DFT results

1. ScMgCuAu (F4̄3m): DFT-r2SCAN V/N 17.2 Å^3/atom